Task: estimate the HSE06+D3 result for In2SiTe (I-42d).
Answer: magnetic moment 0.00 μB per formula unit

Q: What does r2SCAN+rVV10 give for the magnesium rhodium phosphide MgRhP (P21/c)?
A: The magnetic moment is 0.00 μB per formula unit.

Q: What does r2SCAN+rVV10 give for the protactinium arsenide PaAs2 (P4/nmm)?
A: The magnetic moment is 0.00 μB per formula unit.

Q: What does DFT-HSE06 give for La4C3 (I-43d)?
A: The magnetic moment is 0.00 μB per formula unit.

Q: What does r2SCAN+rVV10 give for HfGeAs2 (P4/nmm)?
A: The magnetic moment is 0.00 μB per formula unit.

Q: What does DFT-r2SCAN give for Pd3Te2 (Cmcm)?
A: The magnetic moment is 0.00 μB per formula unit.

Task: estimate the DFT-r2SCAN result for the Fe-Be-Al compound Fe2BeAl (I4/mmm).
Answer: magnetic moment 0.00 μB per formula unit

Q: What does DFT-r2SCAN give for CoPt3 (Pm-3m)?
A: The magnetic moment is 3.1 μB per formula unit.

Task: estimate the DFT-r2SCAN result for the barium calcium oxide BaCa2O3 (P-3m1).
Answer: magnetic moment 0.00 μB per formula unit

Task: estimate the DFT-r2SCAN result for Rb2AlH4F (P4/mmm).
Answer: magnetic moment 0.00 μB per formula unit

Task: estimate the r2SCAN+rVV10 result for the calcium aluminum phosphide Ca3Al2P4 (C2/c).
Answer: magnetic moment 0.00 μB per formula unit

Q: What does DFT-r2SCAN give for the potassium cobalt chromium fluoride KCoCrF6 (F-43m)?
A: The magnetic moment is 6.00 μB per formula unit.

Task: estimate the DFT-r2SCAN result for the K-Rh-Sn compound KRhSn3 (Pm-3m).
Answer: magnetic moment 0.00 μB per formula unit

Task: estimate the mBEEF result for Ba2RuPbS6 (P4/mmm) (remark: another spin order may be lower).
Answer: magnetic moment 3.13 μB per formula unit

Q: What does DFT-r2SCAN give for the W-Ni-Zn compound WNi6Zn (P4/mmm)?
A: The magnetic moment is 0.00 μB per formula unit.

Q: What does r2SCAN+rVV10 give for Ag2BeGeTe4 (I-4)?
A: The magnetic moment is 0.00 μB per formula unit.

Q: What does DFT-r2SCAN give for YMn26Co27 (Pm-3m)?
A: The magnetic moment is 107.23 μB per formula unit.

Q: What does r2SCANh give for α-MnS (Fm-3m) (remark: in its own antiferromagnetic order)?
A: The magnetic moment is 0.00 μB per formula unit.

Q: What does vdW-DF give for MnFeNi6 (P4/mmm)?
A: The magnetic moment is 9.64 μB per formula unit.

Task: estimate the optB86b-vdW result for AsSe2 (C2).
Answer: magnetic moment 0.00 μB per formula unit

Q: What does DFT-r2SCAN give for Sb5Te4 (P-3m1)?
A: The magnetic moment is 0.00 μB per formula unit.

Q: What does DFT-PBEsol give for the Dy-Cu-Sn compound DyCu2Sn2 (I4/mmm) (remark: another spin order may be lower)?
A: The magnetic moment is 4.57 μB per formula unit.

Task: estimate the DFT-r2SCAN result for RhPO4 (Cmcm).
Answer: magnetic moment 0.00 μB per formula unit

Q: What does r2SCANh give for the aluminum rhenium oxide AlReO4 (C2/m)?
A: The magnetic moment is 0.00 μB per formula unit.